We ran r2SCAN+rVV10 on Ba3Zn2Sb4 (C2/m) and found that its bare plasma frequency ωpl is 1.16 eV, its rms Fermi velocity ⟨v_F²⟩^(1/2) is 4.07 ×10⁵ m/s, its ρ·λ is 157 ×10⁻¹⁶ Ω m², its smallest principal plasma frequency is 0.27 eV, its max. plasma freq. is 1.47 eV and its product of bulk resistivity and mean free path (ρ0λ) along the optimal axis is 101 ×10⁻¹⁶ Ω m².

We ran r2SCAN+U on CoFe2ScIn2AlO10 (R3m, rhombohedral) and found that its highest magnetic moment on any atom is 3.81 Bohr magnetons, its magnetization is 0.00 T and its E(lowest non-FM order) − E(FM) is -152 meV per magnetic atom.

We ran DFT-r2SCAN on Ti5Si2Sb (I4/mcm) and found that its Vzz at the Si nucleus is 2.45 ×10²¹ V/m², its EFG asymmetry parameter η at the Si site is 0.17, its Vzz at the Sb nucleus is 7.77 ×10²¹ V/m², its EFG asymmetry parameter η at the Sb site is 0.00, its Sb quadrupolar coupling magnitude is 102 MHz and its frequency of the uppermost Sb NQR line is 30.6 MHz.

When CaWO4 (calcium wolframate) (Cmc2_1, orthorhombic) is calculated with DFT-r2SCAN (remark: has imaginary modes), the wavenumber of the most imaginary phonon mode is -151 cm^-1, the highest lattice vibrational frequency is 975 cm^-1 and the highest longitudinal-optic mode frequency at the Brillouin zone centre is 906 cm^-1.

We ran DFT-r2SCAN on LiMgAlF6 (P321, trigonal) and found that its highest lattice vibrational frequency is 724 cm^-1, its highest longitudinal-optic mode frequency at the Brillouin zone centre is 724 cm^-1, its average phonon wavenumber is 355 cm^-1, its Debye temperature from the mean phonon frequency is 680 K, its largest phonon band gap is 39 cm^-1 and its zero-point vibrational energy is 65.9 meV/atom.

We ran r2SCAN with HSE06 band edges on Li incorporated on the Zn sublattice in BaZn2Si2O7 (Cmcm, orthorhombic) (remark: further charges may be stable) and found that its number of unpaired electrons per defect of charge 0 is 1 and its number of unpaired electrons per defect of charge -1 is 0.00.

When Ba2LaTeO6 (C2/m, monoclinic) is calculated with DFT-r2SCAN, the formation energy from the elements is -2.6 eV/atom.

When GaSeS (Pmna, orthorhombic) is calculated with revTPSS, the hole effective mass (harmonic mean over directions) is 0.626 m0.

When CdZnS2 (I-42d) is calculated with DD-RSH-CAM with spin-orbit coupling, the computed DD-RSH-CAM minimum direct gap minus fundamental gap is 0.00 eV.

When Zr2SbP (P6_3/mmc, hexagonal) is calculated with DFT-r2SCAN, the phonon cutoff energy is 47 meV.

We ran DFT-r2SCAN on Au incorporated on the Ru sublattice in WRu12 (Im-3, cubic) (1 of 24 replaced) and found that its energy of substitution is 0.6 eV.

When BaLa4Te5 (C2/m, monoclinic) is calculated with r2SCAN+rVV10, the computed band gap with SOC is 0.00 eV.

We ran r2SCAN+rVV10 on CsLu3Cu2Te6 (C2/m, monoclinic) and found that its mean atoms-in-molecules (AIM) charge on Cs is 0.81 e, its mean atoms-in-molecules (AIM) charge on Lu is 1.78 e, its mean atoms-in-molecules (AIM) charge on Cu is 0.14 e and its mean atoms-in-molecules (AIM) charge on Te is -1.07 e.

We ran r2SCAN+rVV10 on the V3Cr5(110) surface (P4/mmm, tetragonal) (film 10.1 angstroms in thickness) and found that its mean density of states in a window of roughly ±0.2 eV centred on EF is 0.845 states/eV per atom.

We ran r2SCAN+U on Zn2BeFeSi2O8 (R3, rhombohedral) (remark: the magnetic order is undecided) and found that its highest magnetic moment on any atom is 3.37 Bohr magnetons, its magnetization is 0.10 T and its E(lowest non-FM order) − E(FM) is 0.0 meV per magnetic atom.

When an InGaP (In content 12.5%)/Al0.1875Ga0.8125As0.625P0.375 heterostructure, (110) orientation, at the in-plane lattice constant of GaP is calculated with HSE06 with spin–orbit coupling, the CBM of Al0.1875Ga0.8125As0.625P0.375 relative to In0.125Ga0.875P is -0.179 eV, the VBM of In0.125Ga0.875P relative to Al0.1875Ga0.8125As0.625P0.375 is -0.320 eV, the computed energy gap of In0.125Ga0.875P is 2.03 eV and the computed energy gap of Al0.1875Ga0.8125As0.625P0.375 is 1.53 eV.

We ran DFT-r2SCAN on Sc8C3S4F (R-3m, rhombohedral) and found that its reflectance trough wavelength is 740 nm and its dip reflectance is 18 %.

We ran DFT-r2SCAN on BaMgO2 (Cmcm, orthorhombic) and found that its elastic stiffness constant C44 is 28.9 GPa, its elastic stiffness constant C55 is 49.5 GPa and its elastic stiffness constant C66 is 35.5 GPa.

When LiPbP3O9 (P-1, triclinic) is calculated with DFT-r2SCAN, the rate of change of the band gap with pressure is -5.1 meV/GPa, the computed volumetric deformation potential of the energy gap is 0.22 eV, the computed direct band gap deformation potential ∂Eg,dir/∂ln V is 0.35 eV and the bulk modulus of elasticity is 42.5 GPa.

We ran DFT-r2SCAN on Fe6Al2B (P-62m) and found that its degree of elongation of the equilibrium particle shape is 1.118, its equilibrium crystal shape (ECS) flatness is 1, its percentage of total facet area from the dominant form in the equilibrium morphology is 31 %, its Wulff-averaged surface energy is 2.21 J/m2, its formation energy E_f of 5 nm NPs is 0.028 eV/atom and its degree of sphericity of the equilibrium crystal habit is 0.97.

We ran DFT-r2SCAN on Cl incorporated on the O site in a-Zn0.2Sn0.2O0.6 (site-averaged, EF − E_VBM = 0, reservoirs: Cl2 molecules and O2 molecules) (remark: the same calculation in HSE06 failed its lab check; a learned potential made the glass; only 2 of 6 sites gave a value) and found that its defect formation energy (q = 0) is 2.67 eV.

When ScAu2Zn2Ga (P-3m1, trigonal) is calculated with TM, the mean density of states in a window of roughly ±0.2 eV centred on EF is 0.372 states/eV per atom.

We ran r2SCAN+rVV10 on CdSnSbAs (I2_12_12_1, orthorhombic) and found that its phonon contribution to the Helmholtz free energy (T = 50 K) is 22 meV/atom, its phonon contribution to the Helmholtz free energy (T = 100 K) is 15 meV/atom, its phonon contribution to the Helmholtz free energy (T = 200 K) is -12 meV/atom, its phonon contribution to the Helmholtz free energy (T = 298 K) is -51 meV/atom, its phonon contribution to the Helmholtz free energy (T = 600 K) is -213 meV/atom and its phonon contribution to the Helmholtz free energy (T = 1000 K) is -488 meV/atom.

When Ni2In on a SiGe(001) substrate is calculated with r2SCAN with HSE06 band edges (remark: this method failed its lab check), the n-type Schottky barrier is 0.74 eV and the p-type Schottky barrier is 0.30 eV.

We ran DFT-r2SCAN on Ca3Ge(SO4)2(OH)6·3H2O (P6_3/mmc, hexagonal) and found that its mean atoms-in-molecules (AIM) basin volume for Ca is 11.9 Å³, its mean atoms-in-molecules (AIM) basin volume for Ge is 6.1 Å³, its mean atoms-in-molecules (AIM) basin volume for H is 1.9 Å³, its mean atoms-in-molecules (AIM) basin volume for S is 3.5 Å³ and its mean atoms-in-molecules (AIM) basin volume for O is 15.6 Å³.

When Ba2Ge3Si (Fmmm, orthorhombic) is calculated with DFT-r2SCAN, the absorption cross section per unit volume of a small sphere in water from 400 to 700 nm is 18 μm²/μm³ and the absorption cross section per unit volume of a small sphere in water from 700 to 1350 nm is 8.6 μm²/μm³.

When YScNi4 (F-43m, cubic) is calculated with DFT-r2SCAN, the B0 is 141 GPa.

We ran r2SCAN+rVV10 on K2H2Po (C2/c, monoclinic) and found that its density of states effective mass for electrons is 1.4 m0, its CB effective density of states at 300 K is 4e+19 cm⁻³, its gap to the next-higher conduction band is 0.09 eV, its effective hole mass is 12 m0, its m*_DOS,h is 26 m0 and its effective density of states at the valence band edge at 300 K is 3.3e+21 cm⁻³.

When MgZr2Sn (P4/mmm, tetragonal) is calculated with DFT-r2SCAN, the Fermi-level DOS projected onto Zr 4d orbitals (per eV per Zr atom) is 1.27, the Fermi-level DOS projected onto Sn 5s orbitals (per eV per Sn atom) is 0.012 and the Fermi-level DOS projected onto Sn 5p orbitals (per eV per Sn atom) is 0.18.

We ran DFT-PBEsol on chalcopyrite copper aluminium ditelluride and found that its computed E_gap is 1.1 eV. When it is measured, the band gap is 2.06 eV.

When HfSnO4 (P-4m2) is calculated with DFT-PBEsol, the hole effective mass (harmonic mean over directions) is 1.630 m0.

When CB electrons in GaTaO4 (gallium orthotantalate) (C2/m, monoclinic) is calculated with HSE06 with spin–orbit coupling, the thermopower S with 1e+18 carriers/cm³ at 300 K is -661 uV/K, the thermopower S with 1e+19 carriers/cm³ at 300 K is -463 uV/K, the thermopower S with 1e+20 carriers/cm³ at 300 K is -265 uV/K and the thermopower S with 1e+21 carriers/cm³ at 300 K is -85 uV/K.